First-principles data

r2SCAN predicts that a (11-21) slab of Co3N (tricobalt nitride) (No. 182) (top layer a half layer of N, then 3 Co) has a directionally averaged tensile surface stress of 1.6 N/m.
r2SCAN+rVV10 gives C17H15NO4 (No. 1) a K0 of 13 GPa.
r2SCAN predicts that CsBe4As3 (P4/mmm) (remark: without LO-TO splitting) has a maximum zone-center phonon frequency (no LO-TO splitting) of 555 cm⁻¹.
r2SCAN predicts that hafnium zirconium antimonide (Hf2ZrSb) (No. 63) has a Zr–Sb nearest-neighbor distance of 2.90 angstrom and a shortest Hf–Hf bond length of 2.97 angstrom.
r2SCAN+rVV10 shifted to the HSE06 gap gives C10H10AuClN2S2 (No. 15) a n (E ∥ b, λ = 589 nm) of 1.83, a refractive index n for 589 nm light polarised at 15° to the c axis of 2.02 and a n(589 nm) at 22° from the a axis of 2.41.
r2SCAN predicts that titanium vanadium silicide (Ti3VSi4) (No. 6) has a V/N of 14.3 Å^3/atom.
r2SCAN gives titanium niobium oxide (Ti2NbO3) (No. 123) (remark: the magnetic order is undecided) a net magnetic moment μ of 0.05 Bohr magnetons per atom.
r2SCAN predicts that hafnium niobium oxide (HfNb2O5) (No. 2) has a V/N of 12.6 Å^3/atom.
r2SCAN+U gives SnV3O9 (Cc) a theoretical density of 3.28 g/cm3 and an energy relative to the most stable decomposition products of 38 meV atom⁻¹.
LDA gives SiH8 (No. 119) (remark: without LO-TO splitting) a maximum zone-center phonon frequency (no LO-TO splitting) of 4055 cm⁻¹.
PET-OMat-S (machine-learned potential) predicts that intermetallic Pt3RhCu2Al6 (No. 107) (+2% biaxial (001) strain at constant perpendicular cell length) has a lowest zone-center optical phonon frequency (negative if imaginary) of 25.41 cm⁻¹.
r2SCAN predicts that intermetallic Ag7Zn2Sn2 (No. 8) has an electric field gradient Vzz at Sn of 7.80 ×10²¹ V/m² and a tin electric field gradient (EFG) asymmetry parameter of 0.39.